Task: estimate the r2SCAN+rVV10 with HSE06 band edges result for the monoclinic Ba3P14(010)/rock-salt NaI(100) interface.
Answer: band offset VBM(film) − VBM(substrate) 0.63 eV and band offset CBM(film) − CBM(substrate) -1.40 eV

Task: estimate the r2SCAN result for Hf2TiAl3 [P63/mmc, No. 194].
Answer: volume-specific absorption cross-section σ_abs/V of a small sphere in H₂O (400–700 nm) 14 μm²/μm³ and volume-specific absorption cross-section σ_abs/V of a small sphere in H₂O (700–1350 nm) 4.5 μm²/μm³

Q: What does PBEsol with spin–orbit coupling give for SrIr2In2 [I4/mmm]?
A: The ωp (E ∥ a) is 3.5 eV and the c-axis plasma frequency is 4.5 eV.

Q: What does r2SCAN give for Ti6TlSb [Amm2]?
A: The volume is 18.1 Å³ per atom.

Q: What does r2SCAN+rVV10 give for LiScSe2 [R-3m, No. 166]?
A: The magnetic moment is 0.00 μB per atom.

Task: estimate the PBEsol result for W6Ni7 [R-3m, No. 166].
Answer: ΔHf -0.04 eV per atom

Q: What does r2SCAN+U shifted to the HSE06 gap give for Rb2MnF5 [P4/mmm, No. 123]?
A: The long-wavelength refractive index is 1.44, the optical dielectric constant is 2.07, the index of refraction at 589 nm is 1.45, the double refraction at long wavelengths is 0.040, the refractive-index anisotropy at 589 nm is 0.042 and the V-number is 65.

Q: What does PET-OMat-S (machine-learned potential) give for Ba2Pt2RhAuB4 [C222] (remark: without LO-TO splitting)?
A: The top zone-centre optical mode is 637 cm^-1.

Q: What does PBEsol+DMFT at 600 K with a fixed double counting, paramagnetic give for K4InTi4SbTe8 [P3m1, No. 156] (double counting: fixed, kelvin: 600)?
A: The band gap of the paramagnetic state from DMFT is 0.0 eV, the DMFT mass enhancement is 1.82, the Sommerfeld parameter γ per f.u. in dynamical mean-field theory (DMFT) is 106.5 mJ/(mol K²), the largest dynamically screened local magnetic moment along a single axis in the paramagnetic phase (DMFT) is 0.79 Bohr magnetons and the largest DMFT instantaneous local moment m_inst along the spin quantisation axis is 1.69 Bohr magnetons.

Q: What does r2SCAN+rVV10 give for Ba2SnGeTe5 [Cmc21, No. 36]?
A: The electronic DOS at the Fermi energy is 0.18 per eV per atom.

Task: estimate the r2SCAN result for Si migration by the interstitial mechanism in Y2O3 [Ia-3] (bixbyite, charge +4).
Answer: migration barrier for 3D percolation 2.96 eV

Task: estimate the r2SCAN+U result for KCa2PuO6 [R3, No. 146].
Answer: μ_0M_s 0.074 T